First-principles data

Crystal, Symmetry, Method, Remark, Result
C2H7ClN4O4S, "P-1, triclinic", HSE06, -, theoretical band gap 4.47 eV
HfSe4Br2Cl4, "P-1, triclinic", r²SCAN+rVV10, -, electron effective mass 6.10 m_e
amorphous Hf51Al49 oxynitride with 34% N, -, r²SCAN+rVV10, a learned potential made the glass, density 7.097 g/cm³; Young's modulus 166.156 GPa; mean coordination of the cations 5.154; mean bond length 2.005 Å; formation energy -2.761 eV/atom
Ba3P2, "I-42d, tetragonal", r²SCAN+rVV10, -, shear modulus 18.5 GPa; Young's modulus 46.4 GPa; Poisson ratio 0.25; density 4.50 g/cm³; hydrostatic bulk modulus 31.3 GPa; universal anisotropy index 0.31
Y4As2PS, "P2/m, monoclinic", r2SCAN, -, unscreened plasma energy of free electrons 3.96 eV; lowest plasmon 1.22 eV; width of clear window above plasmon 0.30 eV; sunlight absorbed by an opaque piece 62 %; daylight through a 10 nm film 52 %; width of hyperbolic range 0.00 eV
Ti6Ir5Pd, "C2/m, monoclinic", r2SCAN, -, resistivity times mean free path along worst axis 38.2 ×10⁻¹⁶ Ω m²
MgGeTeO6, "P-31c, trigonal", r2SCAN, -, volume 10.8 Å³/atom
Zr8C4O3, "C2/m, monoclinic", r2SCAN, -, unscreened plasma energy of free electrons 3.34 eV; least unscreened plasma energy over polarisations 2.83 eV; lowest plasmon 16.60 eV; plasmonic quality −ε1/ε2 at 633 nm 0.35; sunlight absorbed by an opaque piece 42 %; daylight through a 10 nm film 32 %